Calculations on H6O2KAlF6 (No. 205) with r²SCAN yield a K RMS displacement per axis at 0 K of 0.061 angstrom, an Al RMS displacement per axis at 0 K of 0.049 angstrom, an O RMS displacement per axis at 0 K of 0.073 angstrom, a H RMS displacement per axis at 0 K of 0.127 angstrom and a F RMS displacement per axis at 0 K of 0.069 angstrom. With r²SCAN, we obtain for BiBa2SbO6 (No. 225) a 5p-projected electron count per Ba site in the occupied bands of 5.9, a Ba 5p-band center vs. VBM (occupied states) of -12.14 eV, a 6s-projected electron count per Bi site in the occupied bands of 1.7, a Bi 6s-band center vs. VBM (occupied states) of -8.07 eV, a 6p-projected electron count per Bi site in the occupied bands of 1.2 and a Bi 6p-band center vs. VBM (occupied states) of -4.89 eV. With r²SCAN, we obtain for PdNiV6 (No. 200) a slope of ln(magnetic moment) vs. ln(volume) of 5.96 and a bulk modulus of 191 GPa. With r²SCAN, we obtain for InLi2BS4 (No. 40) a V/N of 18.8 A^3/atom. With HSE06, we obtain for Co3Ba2N2 (No. 64) a computed minimum direct band gap of 0.17 eV. Calculations on Nb16MgBa7O48 (No. 42) with r2SCANh yield an E_f of -3.07 eV/atom. With r²SCAN, we obtain for TaTi2La2RbO10 (No. 99) a conduction-band effective mass of 0.71 m_e. Calculations on a film of trigonal SiO2(10-10) on tetragonal HfO2(100) with r2SCAN+rVV10 yield a shortest nearest-neighbour distance across the interface of 1.63 angstrom and a dipole-induced potential shift at the interface of 5.16 eV. Calculations on electrons in LaAl(BO3)2 (R-3) with r2SCAN + spin-orbit coupling (remark: The electrons are so heavy that they may hop rather than move in bands, which the calculation assumes) yield a Seebeck coefficient α for a doping density of 1e+18/cm³ at 900 K of -831 μV K⁻¹, a Seebeck coefficient α for a doping density of 1e+19/cm³ at 900 K of -632 μV K⁻¹, a Seebeck coefficient α for a doping density of 1e+20/cm³ at 900 K of -434 μV K⁻¹ and a Seebeck coefficient α for a doping density of 1e+21/cm³ at 900 K of -235 μV K⁻¹. With HSE06, we obtain for Al2Se5 (I4/m) (-2% uniaxial strain along [100]) a computed bandgap of 2.31 eV. Calculations on RbCs2Br3 (No. 164) with r2SCAN+rVV10 yield a conduction-band effective mass of 0.39 m_e. With TPSS, we obtain for Ag3Pt2Y3 (No. 189) (remark: doubtful: it includes the strain energy of another functional's geometry) an E_f of -0.70 eV/atom. With r2SCAN+U and HSE06, we obtain for Zn2NiAsO6 (C2/c) an ω_LO,max of 788 cm⁻¹. Calculations on Cs3ThBr7 (Cm) with r2SCAN+rVV10 yield an energy above hull (E_hull) of 66 meV per atom, a cohesive energy per atom of 3.75 eV/atom, a calculated density of 4.18 g/cm³ and a spin-orbit-corrected formation energy per atom of -2.014 eV/atom. Calculations on UHo2N4 (No. 55) with r²SCAN yield a conduction-band effective mass of 3.20 m_e. With GGA-PBEsol, we obtain for PbLaAgSeTe2 (Cmcm) (remark: without LO-TO splitting) a maximum zone-center phonon frequency (no LO-TO splitting) of 152 cm⁻¹. With rMS-RPBEl, we obtain for Sn4HfSe10 (No. 164) (remark: doubtful: it includes the strain energy of another functional's geometry) an E_f of -0.47 eV/atom. With r2SCAN+U+rVV10, we obtain for MnHgBaCl4 (No. 11) an absolute value of eQV_zz/h at the manganese nucleus of 44.0 MHz and a highest ν_NQR(Mn) of 12.8 MHz. Calculations on Pt8Co2Fe (No. 12) with r²SCAN yield a calculated density of 18.1 g/cm³. Calculations on copper(III) fluoride (CuF3) (No. 12) with r2SCAN+rVV10 yield an energy above hull (E_hull) of 59 meV per atom, a cohesive energy per atom of 3.34 eV/atom and a calculated density of 4.24 g/cm³. Calculations on Nb12B2N5 (No. 8) (spin polarisation off) with r²SCAN yield a calculated density of 8.03 g/cm³, a cohesive energy per atom of 6.94 eV/atom and a density of states at the Fermi energy of 0.378 per eV per atom. Calculations on cubic Laves phase Cr2Ta (absolute temperature 600 K) with r²SCAN yield a 50% quantile of the κ_L-weighted phonon frequency distribution of 68 cm⁻¹ and a 90% quantile of the κ_L-weighted phonon frequency distribution of 279 cm⁻¹. Calculations on InAgTeSe (No. 24) with r2SCAN+rVV10 yield a hydrogenic donor binding energy of 5.8 meV, a hydrogenic donor radius of 104.4 angstrom and a static permittivity ε_s in the screened Coulomb potential of a point charge of 12.0. With mBJ, we obtain for InAl2GaAs2Bi2 (No. 8) an absorption edge at α = 10 μm⁻¹ of 1.849 eV, a spectral reflectance at 589 nm of 39.37 %, a refractive index at 589 nm of 4.182, an Im(ñ) at 589 nm of 0.856, a refractive index at 193 nm of 1.052 and an Im(ñ) at 193 nm of 2.329. With the study of a defect (r2SCAN+rVV10, against HSE06's band edges), we obtain for interstitial Se in Sr2Bi2Se5 (P-3m1) a defect formation energy at mid-gap under the most favorable growth conditions of 1.49 eV and a formation energy of the interstitial with the Fermi level at midgap, referenced to the pure element of 1.37 eV. With r²SCAN, we obtain for PtZnSbO6 (No. 163) a slope of ln(magnetic moment) vs. ln(volume) of 0.19 and a bulk modulus of 139 GPa. With GGA-PBEsol, we obtain for Al2InScN4 (No. 166) (biaxially strained by -2.4% in the (0001) plane) a V/N of 9.7 A^3/atom. With r²SCAN, we obtain for Al2Zn2Ag5 (No. 2) a 45 component of the elastic stiffness tensor in Voigt notation of -5.1 GPa and a 56 component of the elastic stiffness tensor in Voigt notation of 13.6 GPa. Calculations on Ga6AuSr (No. 123) with HSE06 yield a computed bandgap of 0.00 eV. Calculations on U2CeO7 (No. 12) with r2SCAN+U shifted to the HSE06 gap yield a principal refractive index at 589 nm (32° from a) of 2.71, a n (λ = 589 nm, E at 32° to b) of 2.74 and a refractive index (589 nm, nearly ⊥ ab plane) of 3.37. With r2SCAN + spin-orbit coupling, we obtain for conduction electrons in orthorhombic Cu2BaS2 a Seebeck coefficient α for a doping density of 1e+18/cm³ at 300 K of -561 μV K⁻¹, a Seebeck coefficient α for a doping density of 1e+19/cm³ at 300 K of -364 μV K⁻¹, a Seebeck coefficient α for a doping density of 1e+20/cm³ at 300 K of -175 μV K⁻¹ and a Seebeck coefficient α for a doping density of 1e+21/cm³ at 300 K of -34 μV K⁻¹. Calculations on the H_i defect in TaZn2N3 (No. 36) (at the allowed chemical potentials that minimize its formation energy) with r2SCAN with HSE06 band edges yield a defect formation energy with E_F halfway between the VBM and CBM of 1.00 eV.